Simulation summary

Task: estimate the r2SCAN result for ScRh2Al (Fm-3m).
Answer: absorption of a small sphere in water (400 to 700 nm) 18 μm²/μm³ and absorption of a small sphere in water (700 to 1350 nm) 4.9 μm²/μm³

Task: estimate the HSE06 result for SiSn (Fmmm) (-0.8% biaxial strain parallel to (010)).
Answer: computed band gap 0.0 eV

Q: What does r²SCAN+U shifted to the HSE06 gap give for triuranium octoxide (U3O8) (Ama2)?
A: The onset of direct absorption at 1 per μm is 2.88 eV, the computed onset above band gap is 0.02 eV, the onset of direct absorption at 10 per μm is 4.23 eV, the direct absorption at 589 nm is 0.00 per μm and the efficiency of an ideal solar cell 0.5 μm thick by direct absorption is 3.6 %.

Q: What does r2SCAN give for FePdAgAu (P4mm)?
A: The electrons per atom (filled shells, Fe 3d) is 6.5, the band centre from the Fermi level (filled shells, Fe 3d) is -3.37 eV, the electrons per atom (filled shells, Pd 4d) is 9.4, the band centre from the Fermi level (filled shells, Pd 4d) is -2.97 eV, the electrons per atom (filled shells, Ag 4d) is 9.9 and the band centre from the Fermi level (filled shells, Ag 4d) is -4.58 eV.

Q: What does r2SCAN give for LaRuB4 (Pbam)?
A: The states at the Fermi level per eV per atom of its element (La 5d) is 0.084, the states at the Fermi level per eV per atom of its element (La 4f) is 0.028, the states at the Fermi level per eV per atom of its element (Ru 4d) is 0.35 and the states at the Fermi level per eV per atom of its element (B 2p) is 0.058.

Q: What does r2SCAN give for Tb2Co3Si5 (C2/c)?
A: The formation energy is -0.7 eV per atom.

Q: What does r2SCAN give for ZrAl2Ge (I4/mmm)?
A: The states at the Fermi level per eV per atom of its element (Zr 4d) is 0.77, the states at the Fermi level per eV per atom of its element (Al 3p) is 0.11, the states at the Fermi level per eV per atom of its element (Ge 4s) is 0.015 and the states at the Fermi level per eV per atom of its element (Ge 4p) is 0.42.

Task: estimate the r2SCAN result for Zn5Ga (Cmmm).
Answer: states at the Fermi level 0.30 per eV per atom

Q: What does r²SCAN+rVV10 give for RbNpH2Br8 (P-1)?
A: The hole density of states mass is 7.3 m_e, the effective density of valence states at 300 K is 5e+20 per cm³ and the distance to the next valence band of its spin is 0.22 eV.

Q: What does r²SCAN+rVV10 with HSE06 band edges give for CsF(100) with an Au(100) overlayer (remark: this method failed a lab check: a barrier's change between two metals on one substrate)?
A: The electron barrier is 5.17 eV and the hole barrier is 2.17 eV.

Task: estimate the r²SCAN+rVV10 shifted to the HSE06 gap result for Cs3Sn2Cl7 (I4/mmm).
Answer: refractive index at 589 nm (across c) 2.25 and refractive index at 589 nm (along c) 2.06

Task: estimate the r²SCAN+rVV10 result for K2AgAuS2 (C2/m).
Answer: computed least direct gap with spin-orbit coupling 2.71 eV